compound & space group & theory & cell volume [Å³] & number of formula units Z & volume per atom [Å³] \\
\hline
PtPb2 & Fm-3m & GGA-PBEsol & 300.1 & 4 & 25.01 \\